[PBEsol on HSE06 bands + SOC] 3R-MoSSe (R3m, No. 160), at 4 GPa: directionally averaged electron mobility at room temperature = 232.4 cm2/V·s, basal-plane electron mobility at room temperature = 213.4 cm2/V·s, electron mobility μe in the c direction at room temperature = 270.4 cm2/V·s, Tr(μh)/3 at room temperature = 319.7 cm2/V·s, μh,ab (300 K) = 407.4 cm2/V·s, μh (∥ c, 300 K) = 144.3 cm2/V·s